Within GGA-PBE, A15 trichromium silicide is found to have a conventional cell volume of 92.26 Å³, a number of formula units Z of 2 and a volume per atom of 11.53 Å³. NaAlSi (space group P4/nmm) was studied in r²SCAN+rVV10, where its conventional cell volume (Z = 2) equals 122.5 Å³. SnGe6Si (space group Pm) was studied in GGA-PBE, where its conventional cell volume equals 199.2 Å³, its number of formula units Z equals 1 and its volume per atom equals 24.90 Å³. tetragonal Ca2Au2SeTeF2 (space group P4mm) was studied in HSE, where its conventional cell volume (8 atoms) equals 156.5 Å³. Within r²SCAN, orthorhombic Ir3Ru (space group Imm2) is found to have a conventional cell volume of 112.4 Å³ and a number of atoms in the cell of 8. Within rev-vdW-DF2, trigonal ScSnGeSbSe5 (space group P3m1) is found to have a conventional cell volume (Z = 1) of 232.6 Å³. rhombohedral Ti2ZnAl3 (space group R-3m) was studied in r²SCAN, where its conventional cell volume (hexagonal axes, Z = 3) equals 278.0 Å³. rhombohedral AgSbTe3 (space group R-3m) was studied in r²SCAN+rVV10, where its conventional cell volume (hexagonal axes) equals 850.5 Å³, its number of atoms in the cell equals 30 and its volume per atom equals 28.35 Å³.